{"compound": "Cs4Mn3V4O15", "space_group": "R3", "method": "r²SCAN+U", "formation enthalpy [eV atom⁻¹]": -2.3}
{"compound": "BiHgAuS3", "space_group": "Cc, monoclinic", "method": "DFT-HSE06", "calculated energy band gap [eV]": 2.1}
{"compound": "rock-salt tantalum(IV) carbide", "system": "at 15 GPa", "method": "DFT-PBEsol", "lattice constant a [angstrom]": 4.381, "crystallographic density Dx [g/cm³]": 15.24, "nearest-neighbor distance averaged over all atoms [angstrom]": 2.191, "shortest Ta–neighbor distance in the first coordination shell [angstrom]": 2.191, "longest Ta bond length in the first coordination shell [angstrom]": 2.191, "ΔV/V0 [%]": -3.931, "experiment": "TaC (cubic, Fm-3m) at ambient pressure: a = 4.454 Å; TaC (face-centred cubic, Fm-3m) at ambient pressure: density 14.3 g/cm³"}
{"compound": "LaTh4Ni4", "space_group": "Immm, orthorhombic", "method": "DFT-r2SCAN", "crystallographic density Dx [g/cm³]": 10.21, "energy above the lowest-energy combination of other phases [meV atom⁻¹]": 28, "cohesion energy [eV atom⁻¹]": 5.46}
{"compound": "Na3AlP2", "space_group": "Ibam, orthorhombic", "method": "LAK", "crystallographic density Dx [g/cm³]": 1.98, "energy above the lowest-energy combination of other phases [meV atom⁻¹]": -70, "experiment": "density 1.94 g/cm³ (orthorhombic, calculated from X-ray cell)"}
{"compound": "demicheleite-(I) (bismuth thioiodide)", "space_group": "Pnma, orthorhombic", "method": "DFT-r2SCAN", "electronic contribution to the dielectric constant": 8.66}
{"compound": "RbCuCl2", "space_group": "Pa-3, cubic", "method": "DFT-r2SCAN", "crystallographic density Dx [g/cm³]": 2.79, "cohesion energy [eV atom⁻¹]": 3.20}
{"compound": "Os(0001) with a top layer of Os3Sn (temp. 160 °C, pressure 10000 Pa)", "method": "PBE", "remark": "counted from water less hydrogen", "ΔE_O [eV]": 0.06}
{"compound": "CsCaCl3 (caesium calcium chloride)", "space_group": "R-3m, rhombohedral", "method": "r²SCAN+rVV10", "crystallographic density Dx [g/cm³]": 2.93, "cohesion energy [eV atom⁻¹]": 4.04, "experiment": "CsCaCl3 (Pm-3m): density 2.9 g/cm³"}
{"compound": "Li2VP2", "space_group": "P-3m1", "method": "DFT-r2SCAN", "crystallographic density Dx [g/cm³]": 2.85, "energy above the lowest-energy combination of other phases [meV atom⁻¹]": 187, "cohesion energy [eV atom⁻¹]": 3.54, "density of states at the Fermi level [per eV per atom]": 0.41}
{"compound": "stibioclaudetite (SbAsO3)", "space_group": "P21/c, monoclinic", "method": "DFT-HSE06", "calculated energy band gap [eV]": 4.5}
{"compound": "FeSi-type RuSi", "space_group": "P213", "method": "DFT-r2SCAN", "net magnetization [μB/atom]": 0.0}